## Sr2CN2Cl2 (C2/m)
PET-OMAD-S (machine-learned potential) results
cell volume (Z = 2): 287.8 Å³
volume per atom: 20.56 Å³

## L12 CrPd₃
SCAN+rVV10 results
remark: not the ground state
unit cell volume: 57.58 Å³
number of atoms in the cell: 4

## Mn₂Ni₉Sb (P4/mmm, no. 123)
DFT (PBEsol) results
unit cell volume (Z = 1): 136.2 Å³

## Li2In2SiS6 (Cc)
LAK results
cell volume V (44 atoms): 1008 Å³
volume per atom: 22.91 Å³

## Mg₂HgZn₅Se₈ (P3m1, no. 156)
HSE06 hybrid DFT results
unit cell volume: 395.2 Å³
number of formula units Z: 1

## In₂SeS (P3m1, no. 156)
PET-OMat-S+D3(BJ) (machine-learned potential) results
unit cell volume: 221.3 Å³
number of formula units Z: 2
volume per atom: 27.67 Å³

## chalcopyrite CuAlSe₂
DFT (PBEsol) results
conventional cell volume: 340.4 Å³
number of formula units Z: 4

## LiBeP (P4/nmm, no. 129)
r2SCAN meta-GGA results
unit cell volume: 78.18 Å³
number of atoms in the cell: 6